DFT results

Rb2CdGaSb2 [Ibam]; r2SCAN+rVV10; VLT (10 nm film) 32 %; spectral width of the indefinite-permittivity range 0.44 eV; average interband ε₂ between 800 and 2500 nm 5.4
trigonal HfSc₃C₂Se₂ [#156]; r2SCAN; VLT (10 nm film) 33 %; spectral width of the indefinite-permittivity range 0.33 eV; average interband ε₂ between 800 and 2500 nm 2.0
hexagonal Mo₃KS₃ [#176]; r2SCAN; VLT (10 nm film) 47 %; spectral width of the indefinite-permittivity range 0.49 eV; average interband ε₂ between 800 and 2500 nm 0.15
tetragonal TiZr₂N₃ [#139]; r2SCAN; VLT (10 nm film) 62 %; spectral width of the indefinite-permittivity range 0.14 eV; average interband ε₂ between 800 and 2500 nm 21
orthorhombic Ag₄RbCl₇ [#71]; r2SCAN+rVV10; VLT (10 nm film) 93 %; spectral width of the indefinite-permittivity range 0.55 eV; average interband ε₂ between 800 and 2500 nm 5.1
monoclinic Ga₂Cu₄Sr₃ [#12]; r2SCAN; VLT (10 nm film) 37 %; spectral width of the indefinite-permittivity range 0.00 eV; average interband ε₂ between 800 and 2500 nm 35
hexagonal Zn₄Ca₃P₂ [#189]; r2SCAN; VLT (10 nm film) 23 %; spectral width of the indefinite-permittivity range 0.45 eV; average interband ε₂ between 800 and 2500 nm 6.6
hexagonal Hg₂Yb [#191]; r2SCAN; VLT (10 nm film) 30 %; spectral width of the indefinite-permittivity range 0.14 eV; average interband ε₂ between 800 and 2500 nm 49
orthorhombic Sc₂MgS₃ [#62]; r2SCAN; VLT (10 nm film) 82 %; spectral width of the indefinite-permittivity range 0.00 eV; average interband ε₂ between 800 and 2500 nm 13
tetragonal MgY₄Se₅ [#87]; r2SCAN; VLT (10 nm film) 75 %; spectral width of the indefinite-permittivity range 0.00 eV; average interband ε₂ between 800 and 2500 nm 22
KNa2Hg4 [I4/mmm]; r2SCAN; VLT (10 nm film) 74 %; spectral width of the indefinite-permittivity range 0.00 eV; average interband ε₂ between 800 and 2500 nm 13
Ca2LaAu3 [Cmmm]; r2SCAN; VLT (10 nm film) 55 %; spectral width of the indefinite-permittivity range 0.00 eV; average interband ε₂ between 800 and 2500 nm 26